r2SCAN+rVV10 predicts that BaZnGeSe₄ (Ama2) has a shortest Ge–Se bond length of 2.35 angstrom, a shortest Zn–Se bond length of 2.45 angstrom and a shortest Ba–Se bond length of 3.35 angstrom.

r²SCAN gives ScZrPdPt (F4̄3m) a shortest Sc–Pd bond length of 2.87 angstrom, a shortest Sc–Pt bond length of 2.87 angstrom and a shortest Zr–Pd bond length of 2.87 angstrom.